DFT results

Ba₂MgWO₆(110) (Fm-3m) deposited on Si(100) (Fd-3m), coincidence cell 4; r²SCAN+rVV10; work of separation W_sep: 1.62 J/m^2; shortest interfacial contact distance: 1.71 Å; potential step due to the interface dipole: -1.79 eV
Ag4SiO4 [P42/n], at 300 K; r²SCAN; cutoff frequency for 50% of the phonon heat transport in 100 nm grains: 51 cm⁻¹; cutoff frequency for 90% of the phonon heat transport in 100 nm grains: 265 cm⁻¹
TaV₅Cr₆ [Cmmm]; r²SCAN; total magnetic moment per atom: 0.4 μB/atom
MgZn₃Se₄ [P-43m], light: 450, lifetime: 1, gap: HSE06, bands: semilocal; AMSET (on r²SCAN's bands); μ_e in the photovoltaic cell: 348.1 cm²/(V s); hole mobility in the cell: 27.5 cm²/(V s)
Sr₂ZnO₃ [C2/c]; r²SCAN; compression modulus: 91 GPa
AgGaI₄ [I-4]; GGA-PBEsol; elastic constant C13: 7.87 GPa; elastic constant C33: 15.91 GPa; elastic constant C44: 7.92 GPa; Poisson's ratio (Hill): 0.246; isotropic aggregate V_P: 1.756 km/s; shear sound speed (polycrystalline): 1.020 km/s
Pd₂InSe₃ [P-3m1]; Boltzmann equation in r²SCAN; r2SCAN coherence fraction κ_C/(κ_P + κ_C) at 300 K: 11.8 %; mode-averaged phonon linewidth normalized by frequency at 300 K with the r2SCAN meta-GGA: 2.6 %
CuNbO₃ [P2₁/c]; r²SCAN; elastic constant C44: 41.8 GPa; elastic constant C55: 60.8 GPa; elastic constant C66: 78.3 GPa; elastic constant C15: -5.1 GPa; elastic constant C25: 28.7 GPa; elastic constant C35: 22.5 GPa
Pa₂Se₅ [C2/c]; r²SCAN+rVV10; energy above the ground-state hull: 0.0 meV/atom; atomisation energy per atom: 5.39 eV per atom; volumetric mass density: 8.17 g/cc; SOC-corrected formation energy: -1.512 eV per atom
Ga4(O2)F10 [C2/m]; the Bethe-Salpeter equation for an X-ray absorption spectrum (on r²SCAN's bands); Bethe–Salpeter O 1s photoabsorption cross section at the lowest-energy peak: 5.04 Mb
C₈H₂₄FeGe₄N₂S₁₀ [I-4]; r²SCAN+rVV10; total magnetic moment per atom: 0.0 μB/atom
hafnium tritelluride (HfTe₃) [P2₁/m]; vdW-DF3-opt2; volumetric mass density: 8.16 g/cc; energy relative to the most stable decomposition products: -10 meV/atom; electronic DOS g(E_F): 0.33 per eV per atom
amorphous Hf79Ti21 oxide; r²SCAN+rVV10 (remark: a learned potential made the glass); minimum thermal conductivity at 300 K (Cahill-Pohl model): 0.97 W m-1 K-1; Cahill-Pohl lower limit to the thermal conductivity at high T: 1.1 W m-1 K-1; longitudinal speed of sound: 5.04 km/s; v_T: 2.63 km/s
Cs₂La₂SSe₃ [P3m1]; SevenNet-l3i5 (machine-learned potential); V/N: 36 Å^3/atom
Fr₂Al₂Sb₃ [C2/m]; r²SCAN+rVV10; DOS at E_F: 0.22 per eV per atom
Hf₃CoSi₃ [C2/m]; r²SCAN; compression modulus: 169 GPa
BaIrRhO₆ [P312], ε_[0001] = -1%, uniaxial; r²SCAN; V/N: 15 Å^3/atom
MgMnV₄O₁₂ [P1]; r²SCAN+U; average net Bader charge per Mg atom: 1.77 e; average net Bader charge per Mn atom: 1.86 e; average net Bader charge per V atom: 2.30 e; average net Bader charge per O atom: -1.07 e
MnB₂GeO₆ [R-3], magnetic ordering: ferromagnetic; GGA-PBEsol; elastic constant C44: 51.75 GPa; maximum atom-resolved spin moment: 4.361 Bohr magnetons; Poisson's ratio (Hill): 0.293; isotropic aggregate V_P: 7.751 km/s; shear sound speed (polycrystalline): 4.190 km/s; elastic-constant Debye temperature T_D: 666.1 K
Ce₅Si₃ [P6₃/mcm]; r²SCAN; Ce–Si nearest-neighbor distance: 3.01 Å; distance between nearest cerium atoms: 3.15 Å
Hf₂VSi₂ [P4/mbm]; OFR2; V/N: 16 Å^3/atom
EuNi₉Si₂ [I4₁/amd]; r²SCAN; Eu 5d orbital occupancy per atom: 2.2; barycentre of the filled part of the Eu 5d band referenced to the Fermi energy: -3.04 eV; Eu 4f orbital occupancy per atom: 6.7; barycentre of the filled part of the Eu 4f band referenced to the Fermi energy: -0.40 eV; Ni 3d orbital occupancy per atom: 8.9; barycentre of the filled part of the Ni 3d band referenced to the Fermi energy: -1.97 eV
AgHg₂GaTe₄ [I-42m]; r²SCAN+rVV10; volumetric mass density: 6.96 g/cc; energy relative to the most stable decomposition products: 2 meV/atom; atomisation energy per atom: 2.42 eV per atom
YAlSi₂ [P-3m1], (10-11)-oriented surface, 13.5 Å thick layer; HSE (remark: doubtful: it includes the strain energy of another functional's geometry); E_surf: 1.5 J/m^2
MoSn₂Se₃Te₃ [P3m1]; SCAN+rVV10; N(E) within ~0.2 eV of E_F: 0.291 states/eV per atom
SrIn₂SnBr₆ [R3]; r²SCAN+rVV10; computed E_g^dir: 2.82 eV; bandgap calculated with spin–orbit coupling (SOC): 2.77 eV
Zr₂SiAsS₂ [P-4m2]; r²SCAN (remark: metallic, and in good metals electrons carry most of the heat); Pugh's ratio B/G: 2.08; longitudinal speed of sound: 6.13 km/s; transverse sound velocity: 3.32 km/s; mean acoustic wave velocity: 3.70 km/s; Θ_D: 423 K; lower limit of lattice thermal conductivity: 1.0 W m-1 K-1
GdCrB₄ [Pbam]; r²SCAN; DOS at E_F: 0.052 per eV per atom
As₂OS₂ [P-1]; r²SCAN+rVV10; elastic constant C24: 4.3 GPa; elastic constant C25: 1.1 GPa; elastic constant C26: -7.3 GPa; elastic constant C34: 5.0 GPa; elastic constant C35: 4.7 GPa; elastic constant C36: -1.8 GPa
amorphous Na2Si2O5, Cr on Si's site, mean over sites; HSE (remark: this method missed its lab check; a learned potential made the glass; HSE06 spreads holes too much in silica; only 2 of 6 sites gave a value); vertical (Franck–Condon) +2 → +1 transition level above the VBM: 1.81 eV; E_C − E_t, vertical transition +2 → +1: 3.48 eV; vertical (Franck–Condon) +1 → +2 transition level above the VBM: -1.10 eV; E_C − E_t, vertical transition +1 → +2: 6.39 eV
K₂Cu₃P₄O₁₂F₄ [P2₁/c]; r²SCAN shifted to the HSE06 gap; refractive index in the long-wavelength limit: 1.59; high-frequency dielectric constant: 2.52; real part of the complex refractive index at 589 nm: 1.60; long-wavelength refractive-index anisotropy: 0.059; birefringence at 589 nm: 0.070; V_d: 43
Ba₂Pd₃O₅ [Cmmm], at p = 15 GPa; GGA-PBEsol; N(E) within ~0.2 eV of E_F: 0.547 states/eV per atom